Computed values

- L10 FePd (P4/mmm): BLYP magnetic moment per formula unit 3.23 μB
- LaMn12B6 (R-3m): GGA-PBE (remark: other calculations of this phase find no net moment) magnetic moment per formula unit 12.27 μB
- Ca2 Hf1 O4 (Pbam): r2SCAN meta-GGA magnetic moment per formula unit 0.00 μB
- V4SiC3 (P63/mmc): r2SCAN meta-GGA magnetic moment per formula unit 0.00 μB
- SrCo2B2O6 (I-42m): r2SCAN meta-GGA magnetic moment per formula unit 0.00 μB
- Cl2 H4 Mn1 S2 (C2/m): SCAN (remark: another spin order may be lower) magnetic moment per formula unit 5.00 μB
- Cd1 Mg3 S4 (R3̄m): r²SCAN+rVV10 magnetic moment per formula unit 0.00 μB
- Ca2 Fe3 O8 Y1 (P4/mmm): r2SCAN meta-GGA (remark: another spin order may be lower) magnetic moment per formula unit 14.26 μB
- S5 Sb1 Sc7 (Cmcm): r2SCAN meta-GGA magnetic moment per formula unit 0.00 μB
- Li2 P2 Zr1 (P3̄m1): r2SCAN meta-GGA magnetic moment per formula unit 0.00 μB
- Ge3 Ta2 Zr1 (Pbam): r2SCAN meta-GGA magnetic moment per formula unit 0.00 μB
- H5 Ta4 Zr1 (Cccm): r2SCAN meta-GGA magnetic moment per formula unit 0.00 μB